Simulation summary

We ran r²SCAN + spin-orbit coupling on n-type carriers in Sr2CaUO6 (space group No. 14) (remark: The electrons are so heavy that they may hop rather than move in bands, which the calculation assumes) and found that its maximum S²σ/τ at room temperature is 0.36 ×10¹⁰ W/(m K² s), its maximum S²σ/τ at 600 K is 0.19 ×10¹⁰ W/(m K² s) and its maximum S²σ/τ at 900 K is 0.13 ×10¹⁰ W/(m K² s).
We ran PBEsol on BaCF (space group C2/m) (+2.4% biaxial strain in the (001) plane) and found that its static k value is 9.6.
When SrZnBiF (space group No. 129) is calculated with HSE06, the calculated min. direct gap is 0.46 eV and the calculated SOC-corrected band gap is 0.00 eV.
When Al2Se2IBr (space group No. 8) is calculated with r²SCAN+rVV10, the conduction-band effective mass is 0.43 m₀.
When Y3NbRu4 (space group No. 123) is calculated with PBEsol, the minimum optical phonon frequency ω_min at the Γ point (imaginary modes negative) is 56.24 cm^-1, the basal-plane ρe-ph at room temperature is 6.705 uOhm cm, the c-axis electron-phonon resistivity at room temperature is 12.70 uOhm cm, the e-ph coupling constant is 0.150 and the mean free path le of conduction electrons at room temperature is 18.65 nm.
When RbGeSbBr6 (space group No. 149) is calculated with r²SCAN+rVV10, the energy spacing of the two uppermost valence bands is 0.09 eV.
When Ba2CaPt7Al2 (space group No. 166) is calculated with r²SCAN, the cell volume per atom is 19.7 Å³ per atom.
We ran r²SCAN on TbPt2In (space group P63/mmc) and found that its enthalpy of formation is -1.09 eV/atom.